First-principles data

triclinic bismuth niobium oxide (Bi$_{7}$Nb$_{3}$O$_{18}$) [P1, No. 1] was studied in r²SCAN, where its spontaneous polarisation equals 13.2 μC/cm², its switching barrier upper bound equals 3.0 meV/atom, its polar well depth upper bound equals 2.6 meV/atom, its ideal switching field upper bound equals 7.6 MV/cm and its non-polar reference's energy above the crystal equals 2.6 meV/atom.
orthorhombic calcium zinc nitride (Ca$_{2}$ZnN) [Cmcm, No. 63] was studied in r²SCAN, where its quadrupole coupling size (N) equals 0.493 MHz and its highest NQR line (N) equals 0.492 MHz.
Within r2SCAN+rVV10, Y3SbSe [Pnma] is found to have a calculated band gap with spin-orbit coupling of 0.00 eV.
Within r²SCAN, tetragonal CrMnPd$_{14}$ intermetallic [P4/mmm, No. 123] is found to have a mean Bader charge (Cr) of 1.05 e, a mean Bader charge (Mn) of 0.98 e and a mean Bader charge (Pd) of -0.15 e.
orthorhombic rubidium copper thorium sulfide (RbCuThS$_{3}$) [Cmcm, No. 63] (at T = 300 K) was studied in r2SCAN+rVV10, where its lattice thermal conductivity (a) equals 2.7 W/(m K), its lattice thermal conductivity (b) equals 0.75 W/(m K) and its lattice thermal conductivity (c) equals 2.1 W/(m K).
Within r²SCAN, orthorhombic rubidium sodium gallium phosphide (RbNa$_{8}$Ga$_{3}$P$_{6}$) [Pnma, No. 62] is found to have an energy above hull of 0.0 meV/atom, a cohesive energy of 2.68 eV/atom and a density of 2.61 g/cm³. When RbNa8Ga3P6 (phase not stated) is measured, the density is 2.58 g/cm³ (single crystal, 200 K, orthorhombic, X-ray density).
Ni7Pt3 [Pmm2] was studied in r2SCAN + SOC, where its magnetic anisotropy constant equals 1.33 MJ/m³, its magnetic anisotropy energy equals 0.14 meV per magnetic atom, its magnetic anisotropy field equals 5.3 T, its magnetic hardness parameter equals 2.06, its bound on the energy product equals 79 kJ/m³ and its spin magnetisation equals 0.63 T.
Within rVV10, trigonal ZrMoSe$_{3}$Te [P3m1, No. 156] (-1% biaxial strain parallel to (0001)) is found to have a lowest optical phonon at the zone centre (negative if imaginary) of 18.29 cm⁻¹.
NiAs-type AlP [P63/mmc] was studied in PET-OMat-S (machine-learned potential), where its lowest optical phonon at the zone centre (negative if imaginary) equals 165.1 cm⁻¹.
Within r²SCAN, Hf on Al's site next to Mg on Al's site in wurtzite AlN [P63mc] is found to have a transition level above valence band (+1/0) of -0.14 eV and a transition level above valence band (0/-1) of 4.77 eV.
Within r2SCAN+D3(BJ), KSnFI2 [P21/m] (+1.5% biaxial strain in the (001) plane) is found to have a lowest optical phonon at the zone centre (negative if imaginary) of 34.67 cm⁻¹.
tetragonal Nb$_{5}$Si$_{2}$As [I4/mcm, No. 140] was studied in r²SCAN, where its states at the Fermi level equals 0.50 per eV per atom.
orthorhombic iridium boride (Ir$_{2}$B) [Pnnm, No. 58] was studied in r²SCAN, where its lowest optical phonon at the zone centre (negative if imaginary) equals -72.35 cm⁻¹.
monoclinic Y$_{4}$AsTe$_{2}$Se [P2/m, No. 10] was studied in r2SCAN+rVV10, where its plasma frequency equals 3.48 eV, its rms Fermi velocity equals 5.89 ×10⁵ m/s, its resistivity times mean free path equals 25.1 ×10⁻¹⁶ Ω m², its lowest plasma frequency equals 2.68 eV, its highest plasma frequency equals 3.92 eV and its resistivity times mean free path along best axis equals 20.2 ×10⁻¹⁶ Ω m².
Within r²SCAN, tetragonal VFe$_{9}$Al$_{2}$ intermetallic [P4/mmm, No. 123] is found to have a field gradient Vzz (V) of -1.21 ×10²¹ V/m², a field gradient's asymmetry (V) of 0.00, a quadrupole coupling size (V) of 1.53 MHz, a highest NQR line (V) of 0.327 MHz, a field gradient Vzz (Al) of -0.17 ×10²¹ V/m² and a field gradient's asymmetry (Al) of 0.00.
trigonal potassium gold telluride (KAu$_{3}$Te$_{2}$) [P$\bar{3}$m1, No. 164] was studied in r2SCAN+rVV10, where its energy of formation equals -0.32 eV/atom.